DFT results

Crystal	Functional	Remark	Electronic dielectric constant	ε(0)
amorphous Ge0.21As0.21S0.58	r2SCAN+rVV10	a learned potential made the glass	5.59	8.63
amorphous Ge0.48Se0.32S0.2	r2SCAN+rVV10	a learned potential made the glass	10.6	20.1
amorphous Si0.85Y0.15O1.93	r2SCAN+rVV10	a learned potential made the glass	2.42	5.84
amorphous Ge0.46Te0.05Se0.49	r2SCAN+rVV10	a learned potential made the glass	10.8	20.3
amorphous Ge0.34Te0.53Se0.13	r2SCAN+rVV10	a learned potential made the glass	15.7	27.0
amorphous Ti0.69Bi0.31O1.845	r2SCAN+rVV10	a learned potential made the glass	5.60	34.4
amorphous Zn51Ge30W19 oxide	r2SCAN+rVV10	a learned potential made the glass	3.61	11.5
amorphous Si-N-H (29 at.% N and 28 at.% H, balance Si, mass density 2.331 g cm⁻³)	r2SCAN+rVV10	a learned potential made the glass	5.87	9.23